compound	symmetry	theory	unit cell volume [Å³]	number of atoms in the cell
orthorhombic YFeO3	Pnma	r2SCAN	224.2	20